Computed values

PBEsol run on RuAl2 (I4/mmm) finished: unit-cell edge length a = 3.121 angstrom, c-axis lattice parameter = 8.426 angstrom, ρ = 6.272 g/cm3, ⟨dNN⟩ = 2.582 angstrom; vs experiment: RuAl2 (Fddd): density 6.206 g/cm³ (X-ray)
PET-OMat-S (machine-learned potential) run on InAuPdSb (P3m1, No. 156) finished: minimum optical phonon frequency ω_min at the Γ point (imaginary modes negative) = 63.91 cm^-1
vdW-DF2 run on Sn2GeSi (P-4m2) finished: elastic modulus C44 = 31.18 GPa, polycrystalline Poisson's ratio ν (Hill average) = 0.203, Vickers hardness predicted by an empirical model = 3.871 GPa, aggregate compressional wave velocity VP = 3.977 km s⁻¹, transverse elastic wave velocity in the polycrystal = 2.428 km s⁻¹, elastic-constant Debye temperature TD = 250.7 K
r²SCAN+rVV10 run on TlClO₃ (thallous chlorate) (R3m, No. 160), NM calculation finished: V/N = 16 Å³ per atom
HSE06 run on Rb₂Ba₂W₃O₁₂ (C2, No. 5) finished: calculated direct band gap = 6.11 eV
GW (G0W0@HSE06) run on Ca₃AsBr₃ (Pm3̄m, No. 221) finished: calculated VBM–CBM gap = 3.7 eV
the learned potential PET-MAD, at its own relaxed structure and not DFT's run on TiOsP2 (P21/m) finished: volume V after geometry optimisation with a machine-learned force field = 14.87 Å³ per atom, E_f (MLIP energies, MLIP-relaxed geometries) = -0.761 eV per atom, machine-learned force field energy above the hull of competing phases at MLFF-optimised geometries = 153 meV atom⁻¹
HSE06 run on LiPH2S2 (C2/m) finished: calculated VBM–CBM gap = 3.6 eV
r2SCAN run on monoclinic NiP2 (C2/c) finished: calculated Kane energy parameter of the lowest vertical band-to-band transition = 2.13 eV, calculated energy of the absorption threshold above the fundamental gap = 0.05 eV
PBEsol run on Fe₃Co₇ (Amm2, No. 38), ε_biax = -1% in the (001) plane finished: electronic density of states near the Fermi level (within about 0.2 eV) = 1.321 states/eV per atom, maximum atom-resolved spin moment = 2.271 μ_B, mean in-plane stress σ∥ (positive = tensile) = -3.328 GPa
r2SCAN run on LiCa₂NTe (P4/mmm, No. 123) finished: net spin moment = 0.0 μ_B/atom
VASP (r²SCAN) run on GaP with 2×10¹⁶ cm⁻³ Zn at +0.6% strain finished: dopant ionization energy = 52.6 meV, root-mean-square radius = 2.16 nm, carrier freeze-out point = 139 K
PBE run on NpZn2 (P6/mmm) finished: V/N = 18 Å³ per atom
HSEsol run on CuGaCr₂Se₆ (R3, No. 146), +1% [0001] uniaxial strain finished: maximum atom-resolved spin moment = 3.079 μ_B
PET-OMat-S (machine-learned potential) run on Ta₂Nb₂CrWN₆ (P6̄, No. 174) finished: V/N = 11 Å³ per atom
r2SCAN run on NaBaBO₃ (C2/m, No. 12) finished: ρ = 4.50 g/cm3, energy of cohesion = 5.71 eV per atom